Calculated properties

At the MS2 level, NbPd4Pt4 (I4/mmm) shows a magnetic moment of 0.00 μB per formula unit.
At the DFT-r2SCAN level, Fe3CoNi2 (Pmmm, #47) (remark: another spin order may be lower) shows a total spin moment of 11.58 μB/formula unit.
According to DFT-PBEsol, AgCo (R-3m, #166) (remark: another spin order may be lower) has a magnetic moment of 1.73 μB/formula unit.
At the DFT-r2SCAN level, Co8TiMn3Ga4 (Pm-3m) (remark: another spin order may be lower) shows a magnetic moment of 14.05 μB/formula unit.